Calculated properties

At the SevenNet-0 (machine-learned potential) level, WPt₂ (Immm) shows a lowest optical phonon at the zone centre (negative if imaginary) of 63.34 cm⁻¹.

According to DFT (PBEsol), Cd₂HgBe₂Te₅ (R3m) has a lowest optical phonon at the zone centre (negative if imaginary) of 20.81 cm⁻¹.

According to MACE-MPA-0 (machine-learned potential), SrMg₂H₆ (P4/mmm) (under an applied pressure of 12 GPa) has a lowest optical phonon at the zone centre (negative if imaginary) of -181.3 cm⁻¹.

At the MACE-MPA-0 (machine-learned potential) level, Ca₃GaO (Pm-3m) (-1.6% (001) biaxial strain) shows a lowest optical phonon at the zone centre (negative if imaginary) of 93.43 cm⁻¹.

At the DFT (LDA) level, RuAl₃ (Pm-3n) shows a lowest optical phonon at the zone centre (negative if imaginary) of 138.7 cm⁻¹.

According to DFT (LDA), KGaGeS4 (I-4) has a lowest optical phonon at the zone centre (negative if imaginary) of 72.95 cm⁻¹.

At the PBEsol+U+D4 level, CaCu₂SiSe₄ (I-42m) shows a lowest optical phonon at the zone centre (negative if imaginary) of 20.69 cm⁻¹.

According to hybrid DFT (HSE06), HfNiBi (F-43m) (+1.5% (110) biaxial strain) has a lowest optical phonon at the zone centre (negative if imaginary) of 127.9 cm⁻¹.

According to DFT (r2SCAN), K₂Na₂OSe (P4mm) (-0.8% (100) biaxial strain) has a lowest optical phonon at the zone centre (negative if imaginary) of -34.32 cm⁻¹, a mean electronic relative permittivity of 3.369 and a long-wavelength refractive index (mean over directions) of 1.835.

At the DFT (r2SCAN) level, CaHgI₂ (R-3m) (+4.5% (11-20) biaxial strain) shows a lowest optical phonon at the zone centre (negative if imaginary) of 10.38 cm⁻¹, a mean electronic relative permittivity of 3.315 and a long-wavelength refractive index (mean over directions) of 1.821.

At the SevenNet-0+D3(BJ) (machine-learned potential) level, ZnHfSiO₅ (C2/c) shows a lowest optical phonon at the zone centre (negative if imaginary) of -115.3 cm⁻¹.

According to rVV10, HfTi₂S₄Se₂ (P-3m1) has a lowest optical phonon at the zone centre (negative if imaginary) of 22.34 cm⁻¹.

According to SevenNet-0 (machine-learned potential), MnRu2Sn (Fm-3m) (remark: not the ground state) has a lowest optical phonon at the zone centre (negative if imaginary) of 78.40 cm⁻¹.

According to DFT (r2SCAN), pyrochlore lutetium titanate (+0.5% (001) biaxial strain) has a lowest optical phonon at the zone centre (negative if imaginary) of -26.08 cm⁻¹, a mean electronic relative permittivity of 5.476, a long-wavelength refractive index (mean over directions) of 2.340 and a birefringence (extraordinary less ordinary index) of -0.007.

At the PET-OMat-S (machine-learned potential) level, PdNi₂Al (P4/mmm) (under an applied pressure of 2.5 GPa) shows a lowest optical phonon at the zone centre (negative if imaginary) of 149.9 cm⁻¹.

At the DFT (r2SCAN) level, Eu₂Mg₂SiGe (Pmc2₁) shows a lowest optical phonon at the zone centre (negative if imaginary) of 66.10 cm⁻¹.

At the DFT (PBEsol) level, SrIrNiZn (R3m) shows a lowest optical phonon at the zone centre (negative if imaginary) of 71.19 cm⁻¹, a resistivity from phonons at 300 K (in the basal plane) of 17.54 μΩ cm, a resistivity from phonons at 300 K (along c) of 48.36 μΩ cm, an electron-phonon coupling constant λ of 0.254 and an electrons' mean free path at 300 K of 9.392 nm.

According to hybrid DFT (HSE06), TiRh₅ (Cmmm) has a lowest optical phonon at the zone centre (negative if imaginary) of 133.4 cm⁻¹.

According to DFT (PBEsol), InAl3P3Sb (R3m) has a lowest optical phonon at the zone centre (negative if imaginary) of 44.79 cm⁻¹.

According to DFT (r2SCAN), In₄Co (I4/mmm) has a lowest optical phonon at the zone centre (negative if imaginary) of 27.16 cm⁻¹.

According to DFT (PBEsol), TiW (P4/nmm) has a lowest optical phonon at the zone centre (negative if imaginary) of 126.5 cm⁻¹.

According to hybrid DFT (HSE06), NbIrAgAl (F-43m) has a lowest optical phonon at the zone centre (negative if imaginary) of 98.60 cm⁻¹.

According to hybrid DFT (HSE06), TlCu3S2 (C2/m) has a lowest optical phonon at the zone centre (negative if imaginary) of -25.17 cm⁻¹.

According to DFT (r2SCAN), ScAgPdIn (F-43m) has a lowest optical phonon at the zone centre (negative if imaginary) of 84.07 cm⁻¹.

At the PET-OMat-S (machine-learned potential) level, L10 AuCu (P4/mmm) (ε = +2% along [110], all other strain components zero) shows a lowest optical phonon at the zone centre (negative if imaginary) of 134.6 cm⁻¹.

According to MACE-MPA-0 (machine-learned potential), Co₂NiSn₄ (R-3m) has a lowest optical phonon at the zone centre (negative if imaginary) of 84.03 cm⁻¹.

At the DFT (LDA) level, PNO (I2₁2₁2₁) shows a lowest optical phonon at the zone centre (negative if imaginary) of 221.9 cm⁻¹, a mean electronic relative permittivity of 3.220 and a long-wavelength refractive index (mean over directions) of 1.794.

According to DFT (r2SCAN), LiAg₂In₃O₆ (C2/m) has a lowest optical phonon at the zone centre (negative if imaginary) of 62.79 cm⁻¹.

According to MACE-MPA-0 (machine-learned potential), MoPtO₄ (I4₁md) (in the unit cell of MnPtO₄) has a lowest optical phonon at the zone centre (negative if imaginary) of -94.93 cm⁻¹.

At the PET-OMat-S (machine-learned potential) level, Sc₃Pd₂Mg (P4/mmm) shows a lowest optical phonon at the zone centre (negative if imaginary) of 76.49 cm⁻¹.

At the EAM (force field) level, Pt₄Ag₅ (I4/mmm) shows a lowest optical phonon at the zone centre (negative if imaginary) of 65.72 cm⁻¹.

At the DFT (r2SCAN) level, K2H6PbO6 (R-3) shows a lowest optical phonon at the zone centre (negative if imaginary) of 96.77 cm⁻¹, a mean electronic relative permittivity of 2.906 and a long-wavelength refractive index (mean over directions) of 1.705.